First-principles data

According to r2SCAN, BaCa3La6Sc4Mg6Ge10H6 (P4mm) (remark: the magnetic order is undecided) has a magnetic moment per atom of 0.09 μB/atom. According to r2SCAN, a (110)-oriented surface of VMoFe2 (P4/mmm) (5.8 Å thick film) (remark: doubtful) has a magnetic moment per atom of 0.65 μB/atom. According to r2SCAN, Y6PtIn2 (P-62m) has a magnetic moment per atom of 0.33 μB/atom. According to r2SCAN, LiAgF5 (I-4) has a magnetic moment per atom of 0.00 μB/atom. At the r2SCAN level, U2PdGa3 (P6/mmm) shows a magnetic moment per atom of 0.45 μB/atom. According to r2SCAN+rVV10, Zn4Se3F2 (I41/amd) has a magnetic moment per atom of 0.00 μB/atom. At the HSE06 level, Bi3GaO6 (Cmc21) shows a magnetic moment per atom of 0.00 μB/atom. According to rVV10, VClBr3 (Pmn21) (under an applied pressure of 1 GPa) has a magnetic moment per atom of 0.20 μB/atom. According to r2SCAN, cubic Laves phase LaNi2 has a magnetic moment per atom of 0.00 μB/atom. According to r2SCAN, V2S3 (P-1) has a magnetic moment per atom of 0.00 μB/atom. At the PBEsol level, the (100) surface of FeRh2Ge (I4/mmm) (5.9 Å film) shows a magnetic moment per atom of 0.94 μB/atom. According to r2SCAN+U, Sr2Mo2O5N (Pmmm) has a magnetic moment per atom of 0.00 μB/atom. At the r2SCAN+rVV10 level, Cs3La2NpS6 (C2/m) shows a magnetic moment per atom of 0.00 μB/atom. At the HSE06 level, CaZrV2O8 (I-4m2) shows a magnetic moment per atom of 0.00 μB/atom. At the rev-vdW-DF2 level, K2EuGeSe5 (P21/c) (remark: in its own antiferromagnetic order) shows a magnetic moment per atom of 0.00 μB/atom. According to WC, MnPdNi4 (F-43m) has a magnetic moment per atom of 0.88 μB/atom. According to r2SCAN, Ca5Si2IF (I4/mcm) has a magnetic moment per atom of 0.00 μB/atom. According to r2SCAN, Cu5Hg4Si (Cmmm) has a magnetic moment per atom of 0.00 μB/atom. According to r2SCAN, BaMgPt2O6 (P-31m) has a magnetic moment per atom of 0.00 μB/atom. According to r2SCAN, ThC (P63/mmc) has a magnetic moment per atom of 0.00 μB/atom. At the r2SCAN+U level, Li3Fe2Cl8 (C2/m) shows a magnetic moment per atom of 0.69 μB/atom. At the r2SCAN+rVV10 level, Na2UO4 (Pbam) shows a magnetic moment per atom of 0.00 μB/atom. At the r2SCAN level, Zr4N5 (I4/m) shows a magnetic moment per atom of 0.00 μB/atom. At the HSE06+D3(BJ) level, VZr2Se6 (P-31m) (remark: doubtful: the run may have ended in a false, metastable or unconverged electronic or spin state) shows a magnetic moment per atom of 0.15 μB/atom.